Computed values

According to r²SCAN with HSE06 band edges, the point defect F<sub>S</sub> in SnRhS in P2<sub>1</sub>/c, #14 (remark: further charges may be stable) has a zero-phonon line energy E<sub>ZPL</sub> for capture of an electron by the defect with charge 0 of 0.34 eV, a d<sub>FC</sub> (electron capture, initial charge state 0) of 0.14 eV, an average phonon energy ⟨ħω⟩ for electron trapping at a defect of charge 0 of 24 meV, a lower-bound Huang-Rhys factor for capture of an electron by the defect with charge 0 of 5.7 and a classical NMP barrier (e⁻ capture, initial charge state 0) of 0.07 eV.
According to DD-RSH-CAM, the point defect Be<sub>Ga</sub> in GaN (gallium mononitride) has a zero-phonon line energy E<sub>ZPL</sub> for capture of an electron by the defect with charge 0 of 2.54 eV, a d<sub>FC</sub> (electron capture, initial charge state 0) of 1.21 eV, an average phonon energy ⟨ħω⟩ for electron trapping at a defect of charge 0 of 48 meV, a lower-bound Huang-Rhys factor for capture of an electron by the defect with charge 0 of 25.3, a classical NMP barrier (e⁻ capture, initial charge state 0) of 0.36 eV and a PL peak position for radiative electron capture by the 0 charge state of 1.33 eV.
At the r²SCAN with HSE06 band edges level, interstitial Fr in FrSc(SeO4)2 in P-3 shows a zero-phonon energy for hole capture at a centre of charge -1 of 4.07 eV, a structural relaxation energy after a defect of charge -1 captures a hole of 1.34 eV, a mean phonon energy ħω for hole capture at q = -1 of 59 meV, a crossing-point barrier for nonradiative multiphonon hole capture by the center in charge state -1 of 1.40 eV, a luminescence peak if a centre of charge -1 captures a hole radiatively of 2.74 eV and a FWHM at room temperature of the luminescence from hole capture by a centre of charge -1 of 0.73 eV.
According to r²SCAN with HSE06 band edges, Mg on Ga's site in Sr3Ga4O9 in P-1 (site 2i at 0.39 0.17 0.8) has a zero-phonon line energy E<sub>ZPL</sub> for capture of an electron by the defect with charge 0 of 3.10 eV, a d<sub>FC</sub> (electron capture, initial charge state 0) of 1.21 eV, an average phonon energy ⟨ħω⟩ for electron trapping at a defect of charge 0 of 44 meV, a lower-bound Huang-Rhys factor for capture of an electron by the defect with charge 0 of 27.8, a classical NMP barrier (e⁻ capture, initial charge state 0) of 0.73 eV and a PL peak position for radiative electron capture by the 0 charge state of 1.89 eV.
At the r²SCAN+rVV10 with HSE06 band edges level, the point defect F<sub>O</sub> in C<sub>12</sub>H<sub>6</sub>Li<sub>2</sub>O<sub>4</sub> (dilithium naphthalenedicarboxylate) in P2<sub>1</sub>/c, #14 (Wyckoff position 4e at (0.1, 0.67, 0.57)) (remark: further charges may be stable) shows a zero-phonon energy for hole capture at a centre of charge 0 of 1.80 eV, a structural relaxation energy after a defect of charge 0 captures a hole of 0.40 eV, a mean phonon energy ħω for hole capture at q = 0 of 135 meV, a lower limit of the Huang-Rhys parameter for hole capture at q = 0 of 3.0, a crossing-point barrier for nonradiative multiphonon hole capture by the center in charge state 0 of 1.22 eV and a luminescence peak if a centre of charge 0 captures a hole radiatively of 1.40 eV.
At the r²SCAN with HSE06 band edges level, the point defect Mo<sub>V</sub> in YVO<sub>4</sub> (yttrium vanadate) in I4<sub>1</sub>/amd, #141 (remark: further charges may be stable) shows a zero-phonon energy for hole capture at a centre of charge 0 of 3.51 eV, a structural relaxation energy after a defect of charge 0 captures a hole of 1.10 eV, a mean phonon energy ħω for hole capture at q = 0 of 79 meV, a lower limit of the Huang-Rhys parameter for hole capture at q = 0 of 13.9, a crossing-point barrier for nonradiative multiphonon hole capture by the center in charge state 0 of 1.31 eV and a luminescence peak if a centre of charge 0 captures a hole radiatively of 2.40 eV.
According to r²SCAN+rVV10 with HSE06 band edges, the point defect Br<sub>S</sub> in Al<sub>4</sub>P<sub>6</sub>S<sub>18</sub> in C2, #5 (4c site (0.08, 0.02, 0.76)) has a zero-phonon energy for hole capture at a centre of charge 0 of 1.92 eV, a structural relaxation energy after a defect of charge 0 captures a hole of 0.93 eV, a mean phonon energy ħω for hole capture at q = 0 of 24 meV, a lower limit of the Huang-Rhys parameter for hole capture at q = 0 of 39.3, a crossing-point barrier for nonradiative multiphonon hole capture by the center in charge state 0 of 0.26 eV and a luminescence peak if a centre of charge 0 captures a hole radiatively of 0.98 eV.
According to r²SCAN+rVV10 with HSE06 band edges, the point defect F<sub>Se</sub> in Zn<sub>3</sub>Te<sub>2</sub>Se in Cc, #9 has a zero-phonon line energy E<sub>ZPL</sub> for capture of an electron by the defect with charge 0 of 1.26 eV, an average phonon energy ⟨ħω⟩ for electron trapping at a defect of charge 0 of 11 meV and a classical NMP barrier (e⁻ capture, initial charge state 0) of 0.00 eV.
At the r²SCAN with HSE06 band edges level, the point defect Si<sub>Mg</sub> in akimotoite (magnesium metasilicate) in R-3, #148 shows a zero-phonon energy for hole capture at a centre of charge +1 of 5.56 eV, a structural relaxation energy after a defect of charge +1 captures a hole of 2.45 eV, a mean phonon energy ħω for hole capture at q = +1 of 65 meV, a lower limit of the Huang-Rhys parameter for hole capture at q = +1 of 37.7, a crossing-point barrier for nonradiative multiphonon hole capture by the center in charge state +1 of 0.99 eV and a luminescence peak if a centre of charge +1 captures a hole radiatively of 3.11 eV.
According to r²SCAN with HSE06 band edges, the point defect Li<sub>i</sub> in SiO<sub>2</sub> (silicon(IV) oxide) in C222<sub>1</sub>, #20 (remark: further charges may be stable) has a zero-phonon energy for hole capture at a centre of charge 0 of 5.78 eV, a structural relaxation energy after a defect of charge 0 captures a hole of 3.37 eV, a mean phonon energy ħω for hole capture at q = 0 of 61 meV, a crossing-point barrier for nonradiative multiphonon hole capture by the center in charge state 0 of 0.43 eV, a luminescence peak if a centre of charge 0 captures a hole radiatively of 2.41 eV and a FWHM at room temperature of the luminescence from hole capture by a centre of charge 0 of 1.17 eV.
According to r²SCAN with HSE06 band edges, the point defect Br<sub>i</sub> in Y<sub>3</sub>O<sub>4</sub>Br in Cmcm, #63 has a zero-phonon line energy E<sub>ZPL</sub> for capture of an electron by the defect with charge 0 of 3.37 eV, a d<sub>FC</sub> (electron capture, initial charge state 0) of 1.20 eV, an average phonon energy ⟨ħω⟩ for electron trapping at a defect of charge 0 of 44 meV, a lower-bound Huang-Rhys factor for capture of an electron by the defect with charge 0 of 27.1, a classical NMP barrier (e⁻ capture, initial charge state 0) of 0.99 eV and a PL peak position for radiative electron capture by the 0 charge state of 2.18 eV.
According to DD-RSH-CAM, the point defect Li<sub>Zn</sub> in 6H-zinc monosulfide in P6<sub>3</sub>mc, #186 (site 2a: 0 0 0) (remark: further charges may be stable) has a zero-phonon line energy E<sub>ZPL</sub> for capture of an electron by the defect with charge 0 of 3.46 eV, a d<sub>FC</sub> (electron capture, initial charge state 0) of 0.22 eV, an average phonon energy ⟨ħω⟩ for electron trapping at a defect of charge 0 of 41 meV, a lower-bound Huang-Rhys factor for capture of an electron by the defect with charge 0 of 5.3, a classical NMP barrier (e⁻ capture, initial charge state 0) of 12.16 eV and a PL peak position for radiative electron capture by the 0 charge state of 3.25 eV.
At the r²SCAN with HSE06 band edges level, the point defect N<sub>i</sub> in Hf<sub>2</sub>CN<sub>4</sub> in P-3m1, #164 (remark: further charges may be stable) shows a zero-phonon energy for hole capture at a centre of charge -2 of 2.09 eV, a structural relaxation energy after a defect of charge -2 captures a hole of 1.26 eV, a mean phonon energy ħω for hole capture at q = -2 of 47 meV, a crossing-point barrier for nonradiative multiphonon hole capture by the center in charge state -2 of 0.14 eV, a luminescence peak if a centre of charge -2 captures a hole radiatively of 0.83 eV and a FWHM at room temperature of the luminescence from hole capture by a centre of charge -2 of 0.67 eV.
At the r²SCAN with HSE06 band edges level, the point defect Ca<sub>i</sub> in TiCa<sub>2</sub>O<sub>4</sub> in Pnma, #62 (remark: further charges may be stable) shows a zero-phonon energy for hole capture at a centre of charge +1 of 4.51 eV, a structural relaxation energy after a defect of charge +1 captures a hole of 1.12 eV, a mean phonon energy ħω for hole capture at q = +1 of 68 meV, a lower limit of the Huang-Rhys parameter for hole capture at q = +1 of 16.4, a crossing-point barrier for nonradiative multiphonon hole capture by the center in charge state +1 of 2.55 eV and a luminescence peak if a centre of charge +1 captures a hole radiatively of 3.39 eV.
According to r²SCAN+rVV10 with HSE06 band edges, the point defect Te<sub>S</sub> in Bi<sub>2</sub>TeS<sub>2</sub> in R3m, #160 (site 3a: 0 0 0.83) has a zero-phonon line energy E<sub>ZPL</sub> for capture of an electron by the defect with charge +2 of 0.64 eV, a d<sub>FC</sub> (electron capture, initial charge state +2) of 0.52 eV, an average phonon energy ⟨ħω⟩ for electron trapping at a defect of charge +2 of 17 meV, a lower-bound Huang-Rhys factor for capture of an electron by the defect with charge +2 of 29.9 and a classical NMP barrier (e⁻ capture, initial charge state +2) of 0.01 eV.
According to r²SCAN with HSE06 band edges, the point defect Zr<sub>Nd</sub> in MoNdO<sub>4</sub>Br in P-1, #2 (Wyck. 2i, x/a = 0.1, y/b = 0.36, z/c = 0.23) (remark: further charges may be stable) has a zero-phonon energy for hole capture at a centre of charge 0 of 1.93 eV, a structural relaxation energy after a defect of charge 0 captures a hole of 1.28 eV, a mean phonon energy ħω for hole capture at q = 0 of 57 meV and a crossing-point barrier for nonradiative multiphonon hole capture by the center in charge state 0 of 0.08 eV.
According to r²SCAN+rVV10 with HSE06 band edges, the point defect V<sub>Te</sub> in ZnTmCsTe<sub>3</sub> in Cmcm, #63 (Wyckoff position 8f (0, 0.38, 0.55)) (remark: further charges may be stable) has a zero-phonon line energy E<sub>ZPL</sub> for capture of an electron by the defect with charge +2 of 1.38 eV and a classical NMP barrier (e⁻ capture, initial charge state +2) of 0.07 eV.
According to r²SCAN+rVV10 with HSE06 band edges, the point defect Au<sub>i</sub> in NbAu<sub>3</sub>Te<sub>4</sub> in P-43m, #215 (remark: further charges may be stable) has a zero-phonon energy for hole capture at a centre of charge 0 of 0.89 eV, a structural relaxation energy after a defect of charge 0 captures a hole of 0.04 eV, a luminescence peak if a centre of charge 0 captures a hole radiatively of 0.85 eV and a FWHM at room temperature of the luminescence from hole capture by a centre of charge 0 of 0.11 eV.
At the r²SCAN with HSE06 band edges level, the point defect V<sub>Y</sub> in tetragonal yttrium orthoniobate (remark: further charges may be stable) shows a zero-phonon line energy E<sub>ZPL</sub> for capture of an electron by the defect with charge +1 of 4.10 eV and a d<sub>FC</sub> (electron capture, initial charge state +1) of 3.15 eV.
According to r²SCAN with HSE06 band edges, the point defect V<sub>Al</sub> in Al<sub>4</sub>C<sub>2</sub>SeS in I-4, #82 has a zero-phonon line energy E<sub>ZPL</sub> for capture of an electron by the defect with charge +2 of 1.38 eV, a d<sub>FC</sub> (electron capture, initial charge state +2) of 0.48 eV, an average phonon energy ⟨ħω⟩ for electron trapping at a defect of charge +2 of 46 meV, a lower-bound Huang-Rhys factor for capture of an electron by the defect with charge +2 of 10.4, a classical NMP barrier (e⁻ capture, initial charge state +2) of 0.43 eV and a PL peak position for radiative electron capture by the +2 charge state of 0.90 eV.
At the r²SCAN with HSE06 band edges level, the point defect V<sub>S</sub> in AlZnLa<sub>3</sub>S<sub>7</sub> in P6<sub>3</sub>, #173 (6c site (0.1, 0.58, 0.27)) (remark: further charges may be stable) shows a zero-phonon energy for hole capture at a centre of charge 0 of 2.03 eV, a structural relaxation energy after a defect of charge 0 captures a hole of 0.80 eV, a mean phonon energy ħω for hole capture at q = 0 of 33 meV, a lower limit of the Huang-Rhys parameter for hole capture at q = 0 of 24.1, a crossing-point barrier for nonradiative multiphonon hole capture by the center in charge state 0 of 0.47 eV and a luminescence peak if a centre of charge 0 captures a hole radiatively of 1.23 eV.
At the r²SCAN+rVV10 with HSE06 band edges level, the point defect Cu<sub>Mg</sub> in zincblende magnesium selenide in F-43m, #216 shows a zero-phonon line energy E<sub>ZPL</sub> for capture of an electron by the defect with charge 0 of 2.02 eV, a d<sub>FC</sub> (electron capture, initial charge state 0) of 0.30 eV, an average phonon energy ⟨ħω⟩ for electron trapping at a defect of charge 0 of 36 meV, a lower-bound Huang-Rhys factor for capture of an electron by the defect with charge 0 of 8.4, a classical NMP barrier (e⁻ capture, initial charge state 0) of 2.48 eV and a PL peak position for radiative electron capture by the 0 charge state of 1.72 eV.
At the HSE06 level, the point defect Sb<sub>Te</sub> in paratellurite (tellurium(IV) oxide) shows a zero-phonon line energy E<sub>ZPL</sub> for capture of an electron by the defect with charge 0 of 3.11 eV, a d<sub>FC</sub> (electron capture, initial charge state 0) of 1.03 eV, an average phonon energy ⟨ħω⟩ for electron trapping at a defect of charge 0 of 69 meV, a lower-bound Huang-Rhys factor for capture of an electron by the defect with charge 0 of 15.0, a classical NMP barrier (e⁻ capture, initial charge state 0) of 1.05 eV and a PL peak position for radiative electron capture by the 0 charge state of 2.08 eV.
According to r²SCAN with HSE06 band edges, the point defect Li<sub>Mg</sub> in CdMg<sub>2</sub>O<sub>3</sub> in P-3m1, #164 (remark: further charges may be stable) has a zero-phonon line energy E<sub>ZPL</sub> for capture of an electron by the defect with charge 0 of 2.63 eV, a d<sub>FC</sub> (electron capture, initial charge state 0) of 1.01 eV, an average phonon energy ⟨ħω⟩ for electron trapping at a defect of charge 0 of 61 meV, a lower-bound Huang-Rhys factor for capture of an electron by the defect with charge 0 of 16.6, a classical NMP barrier (e⁻ capture, initial charge state 0) of 0.65 eV and a PL peak position for radiative electron capture by the 0 charge state of 1.62 eV.
According to r²SCAN with HSE06 band edges, Ti on Ga's site in zinc-blende GaAs in F-43m has a zero-phonon line energy E<sub>ZPL</sub> for capture of an electron by the defect with charge +1 of 0.80 eV, a d<sub>FC</sub> (electron capture, initial charge state +1) of 0.11 eV, an average phonon energy ⟨ħω⟩ for electron trapping at a defect of charge +1 of 27 meV, a lower-bound Huang-Rhys factor for capture of an electron by the defect with charge +1 of 4.2, a classical NMP barrier (e⁻ capture, initial charge state +1) of 1.04 eV and a PL peak position for radiative electron capture by the +1 charge state of 0.69 eV.
According to r²SCAN with HSE06 band edges, the point defect Mg<sub>Al</sub> in AlVO<sub>4</sub> (aluminium orthovanadate) in C2/m, #12 has a zero-phonon line energy E<sub>ZPL</sub> for capture of an electron by the defect with charge 0 of 3.12 eV, a d<sub>FC</sub> (electron capture, initial charge state 0) of 0.85 eV, an average phonon energy ⟨ħω⟩ for electron trapping at a defect of charge 0 of 71 meV, a lower-bound Huang-Rhys factor for capture of an electron by the defect with charge 0 of 11.9, a classical NMP barrier (e⁻ capture, initial charge state 0) of 1.51 eV and a PL peak position for radiative electron capture by the 0 charge state of 2.27 eV.
At the r²SCAN with HSE06 band edges level, the point defect S<sub>Hg</sub> in ordered Hg<sub>0.5</sub>Zn<sub>0.5</sub>S in Cm, #8 (site 2a: 0 0 0) (remark: further charges may be stable) shows a zero-phonon line energy E<sub>ZPL</sub> for capture of an electron by the defect with charge +1 of 0.82 eV, a d<sub>FC</sub> (electron capture, initial charge state +1) of 0.31 eV, an average phonon energy ⟨ħω⟩ for electron trapping at a defect of charge +1 of 29 meV, a classical NMP barrier (e⁻ capture, initial charge state +1) of 0.21 eV, a PL peak position for radiative electron capture by the +1 charge state of 0.51 eV and an emission linewidth at room temperature for electron capture by the +1 charge state of 0.31 eV.
According to DD-RSH-CAM, W on Hf's site in 1T-HfS2 in P-3m1 has a zero-phonon energy for hole capture at a centre of charge -1 of 1.10 eV, a structural relaxation energy after a defect of charge -1 captures a hole of 0.41 eV, a mean phonon energy ħω for hole capture at q = -1 of 34 meV, a lower limit of the Huang-Rhys parameter for hole capture at q = -1 of 12.1, a crossing-point barrier for nonradiative multiphonon hole capture by the center in charge state -1 of 0.29 eV and a luminescence peak if a centre of charge -1 captures a hole radiatively of 0.69 eV.
According to r²SCAN with HSE06 band edges, the point defect Li<sub>Ca</sub> in CaPbF<sub>6</sub> (calcium hexafluoroplumbate(IV)) in Fm-3m, #225 (remark: further charges may be stable) has a zero-phonon line energy E<sub>ZPL</sub> for capture of an electron by the defect with charge 0 of 3.25 eV, a d<sub>FC</sub> (electron capture, initial charge state 0) of 2.02 eV, an average phonon energy ⟨ħω⟩ for electron trapping at a defect of charge 0 of 37 meV, a lower-bound Huang-Rhys factor for capture of an electron by the defect with charge 0 of 54.2, a classical NMP barrier (e⁻ capture, initial charge state 0) of 0.19 eV and a PL peak position for radiative electron capture by the 0 charge state of 1.23 eV.
At the r²SCAN with HSE06 band edges level, the point defect Li<sub>Si</sub> in α-trisilicon tetranitride in P31c, #159 (6c site (0.08, 0.51, 0)) shows a zero-phonon line energy E<sub>ZPL</sub> for capture of an electron by the defect with charge -2 of 3.25 eV, a d<sub>FC</sub> (electron capture, initial charge state -2) of 0.94 eV, an average phonon energy ⟨ħω⟩ for electron trapping at a defect of charge -2 of 87 meV, a lower-bound Huang-Rhys factor for capture of an electron by the defect with charge -2 of 10.8, a classical NMP barrier (e⁻ capture, initial charge state -2) of 1.42 eV and a PL peak position for radiative electron capture by the -2 charge state of 2.31 eV.
At the r²SCAN+rVV10 with HSE06 band edges level, interstitial Ru in 2H-MoS2 in P63/mmc (remark: further charges may be stable) shows a zero-phonon energy for hole capture at a centre of charge -1 of 0.81 eV, a structural relaxation energy after a defect of charge -1 captures a hole of 0.06 eV, a luminescence peak if a centre of charge -1 captures a hole radiatively of 0.75 eV and a FWHM at room temperature of the luminescence from hole capture by a centre of charge -1 of 0.13 eV.
According to r²SCAN with HSE06 band edges, Li vacancy in Li3SbO4 in P2/c (site 2f at 0.5 0.89 0.25) (remark: further charges may be stable) has a zero-phonon line energy E<sub>ZPL</sub> for capture of an electron by the defect with charge 0 of 3.48 eV, a d<sub>FC</sub> (electron capture, initial charge state 0) of 1.39 eV, an average phonon energy ⟨ħω⟩ for electron trapping at a defect of charge 0 of 63 meV, a lower-bound Huang-Rhys factor for capture of an electron by the defect with charge 0 of 22.3, a classical NMP barrier (e⁻ capture, initial charge state 0) of 0.78 eV and a PL peak position for radiative electron capture by the 0 charge state of 2.09 eV.